We ran r²SCAN on Zr2IrGe [P21/m] and found that its energy above hull is 23 meV/atom, its cohesive energy is 6.52 eV/atom, its states at Fermi level is 0.82 per eV per atom, its unenhanced Sommerfeld coefficient is 7.72 mJ/(mol K²), its density is 9.67 g/cm³ and its formation energy with spin-orbit coupling is -0.928 eV/atom.

When Sc5AuIn4 [P4/mmm, #123] is calculated with r²SCAN, the energy above hull is 23 meV/atom, the cohesive energy is 3.92 eV/atom, the states at Fermi level is 0.65 per eV per atom, the unenhanced Sommerfeld coefficient is 15.3 mJ/(mol K²), the density is 6.70 g/cm³ and the formation energy with spin-orbit coupling is -0.610 eV/atom.

When Sr2Pt3ZnSn4 [P-4m2, #115] is calculated with r²SCAN, the energy above hull is 23 meV/atom, the cohesive energy is 4.27 eV/atom, the states at Fermi level is 0.39 per eV per atom, the unenhanced Sommerfeld coefficient is 9.3 mJ/(mol K²), the density is 9.28 g/cm³ and the formation energy with spin-orbit coupling is -0.734 eV/atom.

When Mo2CrPd8 [C2/m, #12] is calculated with r²SCAN, the energy above hull is 26 meV/atom, the cohesive energy is 4.41 eV/atom, the states at Fermi level is 0.77 per eV per atom, the unenhanced Sommerfeld coefficient is 20.0 mJ/(mol K²) and the density is 11.1 g/cm³.

We ran r²SCAN on Sr2Ir4Ga3Ge [P-4m2, #115] and found that its energy above hull is 65 meV/atom, its cohesive energy is 5.07 eV/atom, its states at Fermi level is 0.45 per eV per atom, its unenhanced Sommerfeld coefficient is 10.6 mJ/(mol K²), its density is 10.69 g/cm³ and its formation energy with spin-orbit coupling is -0.598 eV/atom.

When Ba8RhPdAg2 [P2/m, #10] is calculated with r²SCAN, the energy above hull is 27 meV/atom, the cohesive energy is 2.89 eV/atom, the states at Fermi level is 0.47 per eV per atom, the unenhanced Sommerfeld coefficient is 13.2 mJ/(mol K²) and the density is 4.46 g/cm³.

We ran r²SCAN on ScMgPdGa [F-43m, #216] and found that its energy above hull is 45 meV/atom, its cohesive energy is 3.83 eV/atom, its states at Fermi level is 0.51 per eV per atom, its unenhanced Sommerfeld coefficient is 4.80 mJ/(mol K²) and its density is 5.85 g/cm³.

When CoNiPd14 [Amm2, #38] is calculated with r²SCAN, the energy above hull is 33 meV/atom, the cohesive energy is 4.16 eV/atom, the states at Fermi level is 1.06 per eV per atom, the unenhanced Sommerfeld coefficient is 40.0 mJ/(mol K²) and the density is 11.42 g/cm³.